DFT results

[r²SCAN] Hf4ZrCu in #123: bulk modulus B0 = 109 GPa
[r2SCAN shifted to the HSE06 gap] MgSb2H2F14 in #62: long-wavelength index of refraction = 1.38, high-frequency relative permittivity = 1.89, index of refraction n for 589 nm light = 1.38, long-wavelength refractive-index anisotropy = 0.003, 589 nm birefringence = 0.003, constringence = 89
[r²SCAN] BaSiO3 in #15: average net Bader charge per Ba atom = 1.66 e, average net Bader charge per Si atom = 3.30 e, average net Bader charge per O atom = -1.65 e
[r2SCAN+U] CaMnO2 in #227: stiffness coefficient c11 = 200 GPa, stiffness coefficient c12 = 102 GPa, stiffness coefficient c44 = 80.0 GPa
[r²SCAN] HfZr5Ru6 in #71: σ_abs/V for a small spherical nanoparticle in water at λ = 400–700 nm = 10 μm²/μm³, σ_abs/V for a small spherical nanoparticle in water at λ = 700–1350 nm = 4.6 μm²/μm³
[PBEsol] ordered Sc0.5Al0.5N in #166, at 8 GPa: minimum optical phonon frequency ω_min at the Γ point (imaginary modes negative) = 235.4 cm-1, mean clamped-ion dielectric constant = 8.036, polarization-averaged long-wavelength refractive index = 2.835, ne − no = -0.024
[PET-OMAD-S (machine-learned potential)] Au5Ag2Al in Pbam, (100) surface, 11.2 Å film: E_surf = 1.15 J m-2
[r²SCAN] Mn2Ir4GaGe in #166: volume per atom = 13.9 A^3/atom
[strained cells' levels (r2SCAN, without spin-orbit coupling)] Sc2In8O11 in #87, temperature: 900, bands: hse06, carriers: electrons, doping: 19: electron deformation potential = 6.5 eV
[r2SCAN+rVV10 with HSE06 band edges] F-43m AlSb(110) on P-4m2 InGaSb2(100) [zincblende (110)], fit 3 (remark: this method missed its lab check): Ev(AlSb) - Ev(InGaSb2) = -0.59 eV, Ec(AlSb) - Ec(InGaSb2) = 0.85 eV
[r²SCAN] (10-14) Sc16O15 surface in #166, outermost layer Sc8O8, subsurface Sc8O7: electron work function = 2.47 eV
[r2SCAN+rVV10 with HSE06 band edges] NiAs-type RhTe(10-11) contact to orthorhombic SrZnO2(100), lattice match 2 (remark: this method failed a lab check: a barrier's change between two metals on one substrate): Schottky barrier to the conduction band = 2.63 eV, Schottky barrier to the valence band = 1.22 eV
[r2SCAN+rVV10 with HSE06 band edges] Fm-3m ZrO2(110) on R-3m RbDyO2(10-14), fit 2 (remark: 4f levels left out): Ev(ZrO2) - Ev(RbDyO2) = 0.239 eV, Ec(ZrO2) - Ec(RbDyO2) = 0.198 eV
[r²SCAN] CaPtAu2Ga4 in #166: L* value = 88, color coordinate a* = -1, yellowness (b*) = 3, CIELAB chroma = 3
[r²SCAN] HoCoGe in Pnma: average energy of a set of vacancies = 1.81 eV
[r²SCAN] Rb3BaZn2F9 in #164: conduction-band effective mass parallel to the ab plane = 0.51 m_e, conduction-band effective mass along c = 0.52 m_e
[r2SCAN+rVV10] C7H5N3O in #14: energy above hull (E_hull) = 379 meV/atom, atomisation energy per atom = 5.12 eV atom⁻¹, mass per unit volume = 1.54 g cm⁻³
[r²SCAN] InAlPSb in #25: volume per atom = 27.3 A^3/atom
[r2SCAN+rVV10] BiInSe3 in #36 (remark: has imaginary modes): most negative phonon frequency = -10 cm-1, upper limit of the phonon spectrum = 203 cm-1
[r²SCAN] Ca2Co2Ga3 in C2/m: Ca 3d contribution to N(EF) in states per eV per Ca atom = 0.23, Co 3d contribution to N(EF) in states per eV per Co atom = 0.78, Ga 4s contribution to N(EF) in states per eV per Ga atom = 0.026, Ga 4p contribution to N(EF) in states per eV per Ga atom = 0.30
[rVV10] Hf2TiSe4Te2 in #12, Y atom occupying a Hf lattice site (Y_Hf), 1 in every 6 substituted: substitutional energy = -0.62 eV
[r²SCAN] Sc2AgGe2 in P4/mbm: closest Ge–Ge contact distance = 2.48 angstrom, minimum Ag–Ge interatomic distance = 2.69 angstrom, minimum Sc–Ge interatomic distance = 2.77 angstrom
[r2SCAN+rVV10] cubic LaAlO3(110)/δ-NbN(100) interface (remark: this method missed its lab check): bulk static dielectric constant of the film material along the film normal = 29.5, high-frequency relative permittivity ε∞ of the film's bulk crystal along the interface normal = 4.48
[r²SCAN] barium chlorapatite (Ba5(PO4)3Cl): rigidity modulus = 32.2 GPa, Young's modulus E = 83.3 GPa, Poisson coefficient = 0.29, mass per unit volume = 4.75 g cm⁻³, modulus of hydrostatic compression = 66.2 GPa, universal anisotropy index A^U = 0.05 [lab value: density 4.83 g/cm³ (alforsite, apatite type)]
[r²SCAN] SrIr4In6 in #121: DOS at EF with SOC = 0.74 per eV per atom
[PBEsol] GaPOTeSe2 in #1: εs = 11.1
[r²SCAN] RhIrGe2 in #11: electric field gradient Vzz at Rh = 7.28 ×10²¹ V/m², quadrupole asymmetry parameter for rhodium = 0.59
[vdW-DF-cx] CaIrP in Pmc21: near-Fermi-level density of states (DOS, window half-width ≈ 0.4 eV) = 0.561 states/eV per atom
[r2SCAN+D3(BJ)] ScSbSe3 in #11, -1% uniaxial strain parallel to [100]: calculated E_gap = 0.80 eV
[LDA] ZnCdHg4Se2Te4 in #5 (remark: doubtful: it includes the strain energy of another functional's geometry): heat of formation = -0.14 eV atom⁻¹
[rVV10] SnSTe in P2/m: near-Fermi-level density of states (DOS, window half-width ≈ 0.2 eV) = 0.288 states/eV per atom, polycrystalline shear modulus in the Voigt-Reuss-Hill approximation = 11.45 GPa, E_Hill = 30.66 GPa, Poisson's ratio from the Hill-averaged bulk and shear moduli = 0.339
[r2SCAN with HSE06 band edges] La2Ti2O7 in P21, interstitial O: transition level ε(0/2−) measured from the VBM = 2.52 eV, transition level ε(0/2−) measured down from the CBM = 1.97 eV